DD-RSH-CAM gives In on Cd's site in K3Cd2SbO6 (C2/m) (remark: further charges may be stable) a (0/+) donor level above the valence band of 4.86 eV and a (0/+) donor level below the conduction band of 0.05 eV. r²SCAN+rVV10 with HSE06 band edges gives interstitial H in AgGaTeSe (Cc) a (−/+) transition level above the valence band of 0.81 eV and a (−/+) transition level below the conduction band of 0.49 eV.